When Dy4TiS6 (C2/m) is calculated with r²SCAN (remark: 4f moments left out), the maximum local magnetic moment is 1.42 Bohr magnetons, the magnetization is 0.09 T, the absolute DOS spin polarization at E_F is 12 % and the energetic preference for ferromagnetism over the lowest-lying alternative ordering is 15 meV per magnetic atom.

We ran r²SCAN on Bi2Mn2S5 (R-3m, No. 166) and found that its maximum local magnetic moment is 4.05 Bohr magnetons, its magnetization is 0.00 T and its energetic preference for ferromagnetism over the lowest-lying alternative ordering is -262.8 meV per magnetic atom.

We ran r²SCAN+rVV10 on TlCrSn2Se6 (C2/m, No. 12) and found that its maximum local magnetic moment is 2.85 Bohr magnetons, its magnetization is 0.00 T and its energetic preference for ferromagnetism over the lowest-lying alternative ordering is -36 meV per magnetic atom.

We ran r²SCAN on MnO (manganese monoxide) (Pa-3, No. 205) and found that its maximum local magnetic moment is 3.80 Bohr magnetons, its magnetization is 0.00 T and its energetic preference for ferromagnetism over the lowest-lying alternative ordering is -312 meV per magnetic atom. As measured, MnO (phase not stated) has an ordered moment of 4.58 μB (for Mn, type-II antiferromagnetic phase).

We ran HSE06 on FeCrF6 (R-3, No. 148) and found that its maximum local magnetic moment is 4.14 Bohr magnetons, its magnetization is 0.23 T and its energetic preference for ferromagnetism over the lowest-lying alternative ordering is -13 meV per magnetic atom.

We ran PBE on Ba2Mn3CuSb4 (I-42d) and found that its maximum local magnetic moment is 3.66 Bohr magnetons, its magnetization is 0.18 T, its absolute DOS spin polarization at E_F is 87 % and its energetic preference for ferromagnetism over the lowest-lying alternative ordering is -188 meV per magnetic atom.

We ran r²SCAN on GdNiGa4 (Cmcm, No. 63) and found that its maximum local magnetic moment is 7.06 Bohr magnetons, its magnetization is 0.00 T, its absolute DOS spin polarization at E_F is 0.0 % and its energetic preference for ferromagnetism over the lowest-lying alternative ordering is -8 meV per magnetic atom.

When Li5Ni3O8 (Cm) is calculated with r²SCANh, the maximum local magnetic moment is 1.56 Bohr magnetons, the magnetization is 0.00 T and the energetic preference for ferromagnetism over the lowest-lying alternative ordering is -32 meV per magnetic atom.

When VO (vanadium(II) oxide) (Pmmn, No. 59) is calculated with r²SCAN, the maximum local magnetic moment is 2.05 Bohr magnetons, the magnetization is 0.00 T and the energetic preference for ferromagnetism over the lowest-lying alternative ordering is -455.4 meV per magnetic atom.

When Mn3PbBi2 (P63/mmc, No. 194) is calculated with r²SCAN, the maximum local magnetic moment is 4.09 Bohr magnetons, the magnetization is 0.92 T, the absolute DOS spin polarization at E_F is 32 % and the energetic preference for ferromagnetism over the lowest-lying alternative ordering is 73 meV per magnetic atom.

When LaMnGe3 (P63/mmc) is calculated with r²SCAN, the maximum local magnetic moment is 3.43 Bohr magnetons, the magnetization is 0.36 T, the absolute DOS spin polarization at E_F is 44 % and the energetic preference for ferromagnetism over the lowest-lying alternative ordering is 86 meV per magnetic atom.

We ran PBE on LiBa2As (P63/mmc) and found that its maximum local magnetic moment is 0.04 Bohr magnetons, its magnetization is 0.03 T, its absolute DOS spin polarization at E_F is 33 % and its energetic preference for ferromagnetism over the lowest-lying alternative ordering is 4.5 meV per magnetic atom.